La3AuSn3 [C2/m] / DFT (r2SCAN) / cell volume 824.0 Å³ / number of atoms in the cell 28
Cd1 Mg3 S4 [Pm-3m, no. 221] / r2SCAN+rVV10 / cell volume 146.2 Å³ / number of formula units Z 1 / volume per atom 18.28 Å³
La1 Mo1 O4 [I41/a, no. 88] / DFT-PBEsol / cell volume (Z = 4) 333.1 Å³
Mg3Ir4Al7 [C2/m] / DFT (r2SCAN) / cell volume (28 atoms) 462.6 Å³
Ni2Cu3 [Immm] / MACE-MPA-0 (machine-learned potential) / cell volume (10 atoms) 114.9 Å³
Pb2Bi2Se5 [P-3m1] / DFT (LDA) / cell volume (Z = 1) 245.2 Å³
Pt1 Se4 Sn1 [P2/m, no. 10] / vdW-DF2 / cell volume (6 atoms) 160.8 Å³ / volume per atom 26.80 Å³
CoO (cobalt monoxide) [R3m, no. 160] / MACE-MPA-0 (machine-learned potential) (remark: doubtful) / cell volume (hexagonal axes) 73.93 Å³ / number of formula units Z 3